Simulation summary

ZnAl5O8 [F-43m] | r²SCAN | resistivity–MFP product 33.4 10⁻¹⁶ Ω m² | minimum ρλ over the transport axes 33.4 10⁻¹⁶ Ω m² | ρλ along the worst axis 33.4 10⁻¹⁶ Ω m² | signed spin polarisation of the current (majority +, minority −) 0.00 %